Formula	Symmetry	System	Theory	Remark	Result
SrSnP2O8	C2/c	Cl at the O position (Cl_O), at (0.05, 0.28, 0.1), Wyckoff 8f	HSE06	-	trap level Et − Ev (+/-) 4.40 eV; trap depth Ec − Et (+/-) 1.43 eV
kermesite (Sb2OS2)	P-1	vacant S site (Va_S), Wyckoff site 2i, x = 0.49, y = 0.31, z = 0.2	r2SCAN+rVV10 with HSE06 band edges	further charges may be stable	trap level Et − Ev (2+/0) 1.11 eV; trap depth Ec − Et (2+/0) 0.85 eV
ordered In0.125Ga0.875As	F-43m	C at the As position (C_As), crystallographic site 16e, x/a = 0.13, y/b = 0.13, z/c = 0.13	r2SCAN with HSE06 band edges	-	trap level Et − Ev (0/-) 0.03 eV; trap depth Ec − Et (0/-) 1.02 eV
ordered Hf0.5Zr0.5O2	Pc	Y-Ga pair (Y_Hf–Ga_Hf), chemically ordered alloy	PBE0	the host may rearrange around Ga_Hf–Y_Hf(+1); the host may rearrange around Ga_Hf–Y_Hf(0)	trap level Et − Ev (+/0) 1.27 eV
fluoborite (Mg3BO3F3)	-	O on the F site (O_F)	r2SCAN with HSE06 band edges	-	trap level Et − Ev (0/-) 3.43 eV; trap depth Ec − Et (0/-) 4.16 eV
C3H3InO6	P6_3	F at the O position (F_O), Wyck. 6c, x/a = 0.02, y/b = 0.58, z/c = 0.76	DD-RSH-CAM	further charges may be stable	trap level Et − Ev (+/-) 6.02 eV; trap depth Ec − Et (+/-) 3.91 eV
ordered LiTa0.5Nb0.5O3	R3	Nb on the Ta site (Nb_Ta)	r2SCAN with HSE06 band edges	further charges may be stable	trap level Et − Ev (4+/3+) 0.89 eV; trap depth Ec − Et (4+/3+) 4.21 eV; trap level Et − Ev (3+/0) 0.91 eV; trap depth Ec − Et (3+/0) 4.19 eV; trap level Et − Ev (0/-) 4.57 eV; trap depth Ec − Et (0/-) 0.54 eV
cubic Hf3N4	-	vacant Hf site (Va_Hf)	r2SCAN with HSE06 band edges	-	trap level Et − Ev (2+/4-) 0.32 eV; trap depth Ec − Et (2+/4-) 1.63 eV
Y7LaO12	C2/c	Y self-interstitial (Y_i)	HSE06	further charges may be stable	trap level Et − Ev (-/2-) 5.08 eV; trap depth Ec − Et (-/2-) 0.49 eV; trap level Et − Ev (2-/3-) 5.47 eV; trap depth Ec − Et (2-/3-) 0.10 eV
zinc blende GaSb	-	vacancy-Be pair (Va_Ga–Be_Ga)	HSE06	Be_Ga–v_Ga can rearrange into a lower defect; at or just beyond a band edge in HSE06	trap level Et − Ev (3-/4-) 0.76 eV; trap depth Ec − Et (3-/4-) 0.00 eV
β-Si3N4	-	vacant Si site (Va_Si)	r²SCAN	v_Si(-4) may not be converged; v_Si can rearrange into a lower defect	trap level Et − Ev (3-/4-) 2.85 eV
SnZn2O4	Cmmm	O self-interstitial (O_i)	HSE06	further charges may be stable	trap level Et − Ev (0/2-) 2.35 eV; trap depth Ec − Et (0/2-) 0.13 eV
rhombohedral perovskite AlLaO3	-	Si-F pair (Si_Al–F_O)	r²SCAN	at or just beyond a band edge in HSE06	trap level Et − Ev (2+/0) 4.89 eV
alpha-P3N5	C2/c	interstitial H atom (H_i)	HSE06	-	trap level Et − Ev (+/-) 2.60 eV; trap depth Ec − Et (+/-) 2.45 eV
InCa3P3	Pnma	vacant In site (Va_In)	HSE06	further charges may be stable	trap level Et − Ev (3+/+) 0.32 eV; trap depth Ec − Et (3+/+) 1.36 eV; trap level Et − Ev (+/3-) 0.72 eV; trap depth Ec − Et (+/3-) 0.95 eV
Al2SiO5	Pnnm	interstitial H atom (H_i)	DD-RSH-CAM	-	trap level Et − Ev (+/-) 6.39 eV; trap depth Ec − Et (+/-) 3.00 eV
IrY3O6	R-3	interstitial H atom (H_i)	r2SCAN with HSE06 band edges	-	trap level Et − Ev (+/-) 1.70 eV; trap depth Ec − Et (+/-) 2.15 eV
a-O66.67Zr33.33	-	Te at the Zr position (Te_Zr), site-averaged	HSE06	this method failed its lab check; a learned potential made the glass	trap level Et − Ev (2+/0) 2.18 eV; trap depth Ec − Et (2+/0) 3.03 eV
a-O66.67Sn33.33	-	electrons trapped by the film itself, site-averaged	HSE06	this method failed its lab check; a learned potential made the glass; only 1 of 6 sites gave a value	trap level Et − Ev (0/2-) 3.43 eV; trap depth Ec − Et (0/2-) -1.13 eV
Ti4Bi2O11	C2/c	Pb at the Bi position (Pb_Bi)	r2SCAN with HSE06 band edges	-	trap level Et − Ev (+/-) 0.88 eV; trap depth Ec − Et (+/-) 2.72 eV
Ba2CaB2O6	C2/m	Si at the B position (Si_B)	r2SCAN with HSE06 band edges	-	trap level Et − Ev (+/0) 3.59 eV; trap depth Ec − Et (+/0) 2.31 eV; trap level Et − Ev (0/-) 3.80 eV; trap depth Ec − Et (0/-) 2.10 eV
calcium-ferrite-type Co2CaO4	-	La at the Ca position (La_Ca)	DD-RSH-CAM	further charges may be stable	trap level Et − Ev (+/0) 2.74 eV; trap depth Ec − Et (+/0) 2.62 eV
B-Ta2O5	C2/c	Mo at the Ta position (Mo_Ta)	r2SCAN with HSE06 band edges	-	trap level Et − Ev (2-/3-) 4.56 eV; trap depth Ec − Et (2-/3-) 0.13 eV
MgCa3O4	Cmmm	vacant Ca site (Va_Ca), site at 0 0 0, multiplicity 2, Wyckoff letter a	r2SCAN with HSE06 band edges	further charges may be stable	trap level Et − Ev (-/2-) 1.17 eV; trap depth Ec − Et (-/2-) 4.45 eV